Computed values

CHGNet 0.3.0 (machine-learned potential) predicts that La2MnTiO6 (Fm-3m) has a unit cell volume of 511.1 Å³ and a number of atoms in the cell of 40.
MACE-MPA-0 (machine-learned potential) gives Zn4ScAlO7 (P63/mmc) a unit cell volume (Z = 2) of 305.4 Å³.
optB88-vdW gives PtPd2In (P4/mmm) a unit cell volume of 66.74 Å³, a number of atoms in the cell of 4 and a volume per atom of 16.68 Å³.
r2SCAN+rVV10 gives B3O4Cl (C2) a unit cell volume (32 atoms) of 393.0 Å³ and a volume per atom of 12.28 Å³.
r²SCAN gives NaCd2AlSe3S (Cm) a unit cell volume of 426.3 Å³ and a number of formula units Z of 2.
HSE gives Zn2HfO4 (Imma) a unit cell volume of 331.4 Å³ and a number of formula units Z of 4.
PET-OMat-S+D3(BJ) (machine-learned potential) gives Bi2Cl2I3Br (P1) a unit cell volume (8 atoms) of 306.1 Å³.
HSE predicts that rhombohedral perovskite lanthanum gallate has a unit cell volume (hexagonal axes) of 352.5 Å³ and a number of atoms in the cell of 30.
DFT-LDA gives K2CdBr4 (C2/m) (remark: doubtful: it relaxed to a cell whose proportions differ from the given one's by over 8%) a unit cell volume (Z = 2) of 404.7 Å³.
r²SCAN gives t-hafnia a unit cell volume (Z = 2) of 66.56 Å³.
r²SCAN predicts that WRuAl2 (P4/mmm) has a unit cell volume (Z = 1) of 57.90 Å³.
r²SCAN predicts that SrZr2O5 (P-3) has a unit cell volume (40 atoms) of 550.0 Å³.
HSE predicts that α-tantalum hemicarbide has a unit cell volume (3 atoms) of 41.22 Å³ and a volume per atom of 13.74 Å³.
GGA-PBE gives Sn2AlTaO6 (P4/mmm) a unit cell volume of 123.4 Å³ and a number of atoms in the cell of 10.
GGA-PBEsol gives ScCu2Al3 (P6/mmm) a unit cell volume (Z = 1) of 92.65 Å³.
GGA-PBEsol gives ZrAu2In (Pmmm) a unit cell volume of 77.03 Å³, a number of atoms in the cell of 4 and a volume per atom of 19.26 Å³.
r²SCAN gives LiCrMoCl7 (C2) a unit cell volume of 894.4 Å³ and a number of formula units Z of 4.
PET-MAD-S 1.6 (machine-learned potential) gives cesium hexafluoroaurate (R-3) a unit cell volume (hexagonal axes, Z = 3) of 426.4 Å³.
r2SCAN+rVV10 gives La2Co4SbAs3 (Amm2) a unit cell volume (20 atoms) of 355.6 Å³.
r²SCAN gives Ba5Ag3 (P4/ncc) a unit cell volume of 1324 Å³ and a number of formula units Z of 4.
r2SCAN+rVV10 predicts that AlGeBi (Pm) has a unit cell volume of 1958 Å³, a number of formula units Z of 26 and a volume per atom of 25.10 Å³.
r²SCAN predicts that Mg3MoN4 (Pmn21) has a unit cell volume (Z = 2) of 204.5 Å³ and a volume per atom of 12.78 Å³.
r2SCAN+rVV10 predicts that C7H8N2O2 (P-1) has a unit cell volume (38 atoms) of 345.0 Å³ and a volume per atom of 9.080 Å³.
SCAN gives Cu2MnIn (Fm-3m) a unit cell volume (16 atoms) of 232.2 Å³.